First-principles data

| Formula | Space group | Functional | Total magnetic moment per atom [μ_B/atom] |
|---|---|---|---|
| Sc₂ZrTiIn₂ | P3̄m1 | LDA (VWN) | 0.3 |